First-principles data

SevenNet-l3i5 (machine-learned potential) predicts that LaYCu2O4 (P-3m1) has a unit cell volume (8 atoms) of 136.7 Å³. PBE+D3 predicts that RhTe2I (Pca21) has a unit cell volume of 426.9 Å³, a number of formula units Z of 4 and a volume per atom of 26.68 Å³.